First-principles data

Hg6S3SeTe2 (space group P3m1) was studied in r2SCAN+rVV10, where its cell volume per atom equals 29.0 Å3/atom.

AgAsInO5 (space group P2_1/c) was studied in r2SCAN+rVV10, where its calculated density equals 6.04 g/cm3, its decomposition energy (negative if stable) equals 64 meV per atom and its E_coh per atom equals 4.13 eV per atom.

FeO8P2W (space group P2_1/m) was studied in r2SCAN+U, where its logarithmic derivative of the magnetic moment with respect to volume equals 0.04 and its K equals 56.4 GPa.

Within HSE06 + SOC, electrons in CdHgMg2S4 (space group I-42m) is found to have a S at carrier concentration 1e+18 cm⁻³ and T = 900 K of -446 uV/K, a S at carrier concentration 1e+19 cm⁻³ and T = 900 K of -253 uV/K and a S at carrier concentration 1e+20 cm⁻³ and T = 900 K of -96 uV/K.